DFT results

TaW2Ti4Nb2 (C2/m) / DFT (PBEsol) / average volume per atom: 16 Å³ per atom
La2IrGe3 (P6/mmm) / DFT (r2SCAN) / interband part of Im ε(ω) at a photon energy of 0.5 eV: 31 / interband part of Im ε(ω) at a photon energy of 0.75 eV: 34 / interband part of Im ε(ω) at a photon energy of 1 eV: 20 / interband part of Im ε(ω) at a photon energy of 1.25 eV: 17 / interband part of Im ε(ω) at a photon energy of 1.5 eV: 25 / interband part of Im ε(ω) at a photon energy of 2 eV: 20
Fe2B2O5 (P1) / r2SCAN+U / m*_DOS (electrons): 2.7 m_e / CB effective density of states at 300 K: 1.1e+20 cm^-3 / CB1–CB2 separation within the CBM spin channel: 0.21 eV / hole mass: 22 m_e / density of states effective mass of holes: 14 m_e / valence-band effective DOS at 300 K: 1.3e+21 cm^-3
Ba2Ag3InSb4 (P-4m2) / r2SCAN+rVV10 / calculated band gap: 0.0 eV
Zr5Sb (C2/m) / DFT (r2SCAN) / volume-normalized absorption cross section of a small nanosphere in water (400–700 nm): 14 μm²/μm³ / volume-normalized absorption cross section of a small nanosphere in water (700–1350 nm): 4.5 μm²/μm³
Ti6NbZn (P4/mmm) / DFT (r2SCAN) / size of the Zn NMR quadrupolar coupling C_Q: 5.17 MHz / highest zero-field quadrupole resonance frequency of the Zn nuclei: 1.55 MHz
Cs4Os2OCl10 (Pbca) / r2SCAN+rVV10 / conduction-band effective mass along b: 18 m_e / effective electron mass in the a direction: 21 m_e
NiAlP (F-43m) / SCAN / calculated band gap: 0.0 eV
anti-Th3P4-type La4Sb3 (211) surface, La termination above La and Sb / r2SCAN+rVV10 / vacuum work function: 2.4 eV
cubic BaCl2 (Fm-3m) / r2SCAN+rVV10 / F_vib(50 K): 22 meV atom⁻¹ / F_vib(100 K): 17 meV atom⁻¹ / F_vib(200 K): -8 meV atom⁻¹ / F_vib(298 K): -44 meV atom⁻¹ / F_vib(600 K): -200 meV atom⁻¹ / F_vib(1000 K): -466 meV atom⁻¹
BiAlSe2 (R-3m) / r2SCAN+rVV10 / K_0: 66 GPa
amorphous Ti86Nb14 oxide / r2SCAN with HSE06's shift (remark: a learned potential made the glass) / calculated Tauc band gap: 3.988 eV / index of refraction (n) for 633 nm light: 2.424
MgHgSi2P4 (I-4), holes / HSE06+SOC / Seebeck coefficient (1e+18 cm⁻³ doping, 600 K): 747 uV/K / Seebeck coefficient (1e+19 cm⁻³ doping, 600 K): 549 uV/K / Seebeck coefficient (1e+20 cm⁻³ doping, 600 K): 353 uV/K / Seebeck coefficient (1e+21 cm⁻³ doping, 600 K): 166 uV/K
interface between Er and BeTe(110) / r2SCAN with HSE06 band edges (remark: this method failed a lab check: a barrier's change between two contacts on one III–V crystal; this method failed a lab check: a barrier's change between two nitrides or other such compounds on Si or Ge; 4f levels left out) / electron Schottky barrier: 0.814 eV / hole Schottky barrier: 1.59 eV
NbFe4Ga (F-43m) / DFT (r2SCAN) / ε′(633 nm): 2.3 / imaginary part of the dielectric function at 633 nm: 22
SrCaZrTiO6 (F-43m) / DFT (r2SCAN) / first-order pressure coefficient of the electronic gap: 15.2 meV/GPa / calculated band gap volume deformation potential: -2.73 eV / calculated direct band gap deformation potential ∂E_g,dir/∂ln V: -2.73 eV / bulk modulus B: 179 GPa